DFT results

Formula	Space group	System	Method	Remark	Result
monoclinic Y$_6$GaTe$_3$Se$_2$	C2/m	-	r2SCAN+rVV10	-	mean interband ε″ (800–2500 nm) 8.0
monoclinic La$_4$Ni$_2$In$_3$	P2/m	-	r2SCAN	-	mean net atomic charge of La from Bader analysis 1.22 e; mean net atomic charge of Ni from Bader analysis -1.02 e; mean net atomic charge of In from Bader analysis -0.95 e
tetragonal Sr$_3$Ca$_5$Mn$_8$O$_{24}$	P4/mmm	-	r2SCAN+U	-	electron effective mass m* 0.48 m₀
Pb2(SO4)F2	C2/c	Tl on Pb's site, in the growth that favours it most	r2SCAN with HSE06 band edges	-	formation energy at the VBM for charge state +1 -0.56 eV; formation energy at the VBM for charge state 0 0.89 eV; formation energy at the VBM for charge state -1 1.77 eV
orthorhombic BaB$_2$S$_3$O$_{13}$	Pnma	-	r2SCAN	-	occupation n_5p per Ba atom 6.0; Ba 5p-band center vs. VBM (occupied states) -9.72 eV; occupation n_2p per B atom 1.1; B 2p-band center vs. VBM (occupied states) -7.05 eV; occupation n_3p per S atom 1.3; S 3p-band center vs. VBM (occupied states) -6.45 eV
orthorhombic KSrVO$_4$	Pnma	-	r2SCAN	elastically unstable	C11 123 GPa; C12 31.8 GPa; C13 37.7 GPa; C22 94.0 GPa; C23 35.1 GPa; C33 121 GPa
Fm-3m CoSi2(110) on R-3c LaAlO3(11-20)	-	-	r2SCAN+rVV10 with HSE06 band edges	this method failed a lab check: a barrier's change between two metals on one substrate	electron Schottky barrier 1.19 eV; hole Schottky barrier 4.05 eV
hexagonal InTa$_3$Bi$_5$	P6/mmm	-1% isotropic strain within the (10$\bar{1}$0) plane	rev-vdW-DF2	-	density of states within about 0.2 eV of the Fermi energy 0.534 states/eV per atom
Sr10Mg5W3Mo2O30	I4/m	-	r2SCAN	-	ρ$_{calc}$ 5.98 g/cm3
tetragonal RbN$_3$	P4/mmm	-	r2SCANh	-	low-frequency dielectric constant 5.6
triclinic C$_{16}$H$_8$Br$_2$F$_4$N$_2$	P$\bar{1}$	-	r2SCAN+rVV10	-	C–H nearest-neighbor distance 1.08 angstrom; C–F nearest-neighbor distance 1.33 angstrom; C–N nearest-neighbor distance 1.33 angstrom; nearest-neighbour spacing d(C–C) 1.39 angstrom; C–Br nearest-neighbor distance 1.87 angstrom
Mg2Sc2Ni	I4/mmm	+1% biaxial strain in the (001) plane	HSE06	-	density of states within about 0.2 eV of the Fermi energy 0.387 states/eV per atom